Formula	Space group	System	Method	Remark	Result	measured
Rb2Li2CeTe4	C2/m, No. 12	-	r2SCAN+rVV10 shifted to the HSE06 gap	-	refractive index in the long-wavelength limit 2.52; high-frequency dielectric constant 6.35; optical constant n at 589 nm 3.15; birefringence Δn at long wavelengths 0.182; birefringence (λ = 589 nm) 0.650; direct absorption onset at α = 1 μm⁻¹ 1.65 eV	-
Zr3SOSe3Te	Cm, No. 8	-	rev-vdW-DF2	-	mean density of states in a window of roughly ±0.4 eV centred on E_F 0.193 states/eV per atom	-
Ag2MoTe4O12	C2/c, No. 15	-	r2SCAN	-	computed band gap 2.36 eV	-
TiNb2O7	Cm	holes	HSE06 with spin–orbit coupling	The holes are so heavy that they may hop rather than move in bands, which the calculation assumes	peak relaxation-time-normalized power factor at 300 K 3.4 ×10¹⁰ W/(m K² s); peak relaxation-time-normalized power factor at 600 K 4.4 ×10¹⁰ W/(m K² s); peak relaxation-time-normalized power factor at 900 K 5.2 ×10¹⁰ W/(m K² s)	-
Y2PdCuGa4	Amm2, No. 38	-	r2SCAN	-	electronic density of states at the Fermi level N(E_F) 0.26 per eV per atom	-
α-cristobalite GeO2	P41212	-	r2SCAN	-	K_0 20 GPa	GeO2 (amorphous): bulk modulus = 23.9 GPa
SrLaZn10	Pmmm	(010) surface, ending in SrZn3 over 2 Zn and, on the other side, ending in 2 Zn over LaZn3	r2SCAN	-	average surface energy of the two slab faces 1.12 J m-2; half the trace of the mean surface stress tensor (tensile positive) 0.4 N/m	-
MgNb2Ir2	P4/mbm, No. 127	(100) surface, 3.8 Å thick film	r2SCAN	-	WF 4.23 eV	-
In3AlSb4	I-42m, No. 121	holes	HSE06 with spin–orbit coupling	-	thermopower at 600 K for a doping level of 1e+18 cm⁻³ 505 μV K⁻¹; thermopower at 600 K for a doping level of 1e+19 cm⁻³ 311 μV K⁻¹; thermopower at 600 K for a doping level of 1e+20 cm⁻³ 139 μV K⁻¹	-
TiIr	P4/mmm	Ir 4f core level, reference: iridium, in space group 225	r2SCAN	-	core-level binding energy referenced to the Fermi level 60.51 eV; XPS chemical shift -0.29 eV; initial-state core-level shift -0.43 eV; relaxation contribution to the binding energy shift 0.15 eV	-
Ba2SrSnS4	Imma, No. 74	-	r2SCAN+rVV10	-	effective mass of electrons 0.52 m₀	-
CsCrTe2	R3m, No. 160	-	MACE-MPA-0 (machine-learned potential)	-	softest optical mode frequency at q = 0 (negative if unstable) 53.31 1/cm	-